Q: What does r2SCAN give for the strontium cobalt silicide SrCo<sub>2</sub>Si (P6<sub>3</sub>/mmc)?
A: The ratio of absorption cross-section to particle volume for a small sphere suspended in water at wavelengths of 400 to 700 nm is 20 μm²/μm³ and the ratio of absorption cross-section to particle volume for a small sphere suspended in water at wavelengths of 700 to 1350 nm is 6.2 μm²/μm³.